Computed values

Sr2Cu4InSn3 (space group P-4m2) by r²SCAN => Cu–Sn nearest-neighbor distance 2.60 Å, Cu–In nearest-neighbor distance 2.69 Å, Sr–Sn nearest-neighbor distance 3.43 Å
Na$_2$NiZrP$_4$O$_{14}$ (space group P1) by r²SCAN+U => P–O nearest-neighbor distance 1.47 Å, Ni–O nearest-neighbor distance 2.02 Å, Zr–O nearest-neighbor distance 2.04 Å, Na–O nearest-neighbor distance 2.19 Å
Rb$_3$Sb$_2$Br$_9$ (space group P$\bar{3}$m1) by r²SCAN+rVV10 => Sb–Br nearest-neighbor distance 2.66 Å, Rb–Br nearest-neighbor distance 3.85 Å
Tl2CeAg2S4 (space group C2/m) by r²SCAN+rVV10 => Ag–S nearest-neighbor distance 2.50 Å, Ce–S nearest-neighbor distance 2.76 Å, Tl–S nearest-neighbor distance 3.21 Å
CsRu(PO4)2 (space group P-3) by r²SCAN => P–O nearest-neighbor distance 1.48 Å, Ru–O nearest-neighbor distance 1.93 Å, Cs–O nearest-neighbor distance 3.13 Å
intermetallic SrY$_2$Sn$_9$ (space group P4/mmm) by r²SCAN => Y–Sn nearest-neighbor distance 3.30 Å, shortest Sn–Sn distance 3.31 Å, Sr–Sn nearest-neighbor distance 3.37 Å
CrTiSnO6 (space group P42nm) by r²SCAN+U => Cr–O nearest-neighbor distance 1.89 Å, Ti–O nearest-neighbor distance 1.92 Å, Sn–O nearest-neighbor distance 2.03 Å
DySCl (space group P2$_1$/c) by r²SCAN => Dy–S nearest-neighbor distance 2.72 Å, Dy–Cl nearest-neighbor distance 2.79 Å
intermetallic FeNi$_3$Zn$_2$ (space group P4/mmm) by r²SCAN => Fe–Ni nearest-neighbor distance 2.48 Å, Ni–Zn nearest-neighbor distance 2.49 Å
Cl3F (space group Cmc21) by r²SCAN+rVV10 => Cl–F nearest-neighbor distance 1.72 Å, shortest Cl–Cl distance 2.02 Å
CsLiCdBr4 (space group P21/m) by r²SCAN+rVV10 => Li–Br nearest-neighbor distance 2.48 Å, Cd–Br nearest-neighbor distance 2.56 Å, Cs–Br nearest-neighbor distance 3.49 Å
Co$_4$PdSe$_8$ (cobalt palladium selenide) (space group F$\bar{4}$3m) by r²SCAN => Co–Se nearest-neighbor distance 2.34 Å, Pd–Se nearest-neighbor distance 2.41 Å
BaFeI4 (space group I4122) by r²SCAN+U+rVV10 => Fe–I nearest-neighbor distance 2.64 Å, Ba–I nearest-neighbor distance 3.48 Å
Au5In (space group R32) by r²SCAN => shortest Au–Au distance 2.91 Å, Au–In nearest-neighbor distance 2.93 Å
CsTi5Se8 (space group C2/m) by r²SCAN => Ti–Se nearest-neighbor distance 2.51 Å, Cs–Se nearest-neighbor distance 3.62 Å
intermetallic Ba$_3$Rh$_7$In$_2$ (space group R$\bar{3}$m) by r²SCAN => shortest Rh–Rh distance 2.68 Å, Rh–In nearest-neighbor distance 2.70 Å, Ba–Rh nearest-neighbor distance 3.20 Å, Ba–In nearest-neighbor distance 3.33 Å
intermetallic La$_8$Rh$_5$Pd (space group I$\bar{4}$) by r²SCAN => La–Rh nearest-neighbor distance 2.80 Å, La–Pd nearest-neighbor distance 2.93 Å
VS$_2$Br$_2$ (space group C2/m) by r²SCAN+rVV10 => shortest S–S distance 1.99 Å, V–S nearest-neighbor distance 2.40 Å, V–Br nearest-neighbor distance 2.61 Å
Al$_3$Ru$_2$NiZr$_2$Hf (space group Amm2) by r²SCAN => Ni–Al nearest-neighbor distance 2.43 Å, Ru–Al nearest-neighbor distance 2.72 Å, Hf–Ru nearest-neighbor distance 2.73 Å, Zr–Ru nearest-neighbor distance 2.75 Å
V$_2$KTeO$_8$ (space group C2/m) by r²SCAN => V–O nearest-neighbor distance 1.61 Å, Te–O nearest-neighbor distance 1.98 Å, K–O nearest-neighbor distance 2.82 Å
RhK$_2$Te$_3$O$_{12}$ (space group R$\bar{3}$m) by r²SCAN => Te–O nearest-neighbor distance 1.89 Å, Rh–O nearest-neighbor distance 1.97 Å, K–O nearest-neighbor distance 2.95 Å
Ti$_5$SiSb$_2$ (space group I4/mcm) by r²SCAN => shortest Si–Si distance 2.55 Å, shortest Ti–Ti distance 2.55 Å, Ti–Si nearest-neighbor distance 2.63 Å, Ti–Sb nearest-neighbor distance 2.73 Å
PuIF (space group P4/nmm) by r²SCAN+rVV10 => Pu–F nearest-neighbor distance 2.56 Å, Pu–I nearest-neighbor distance 3.30 Å
PaVI6 (space group P-31m) by r²SCAN+U+rVV10 => V–I nearest-neighbor distance 2.88 Å, Pa–I nearest-neighbor distance 3.03 Å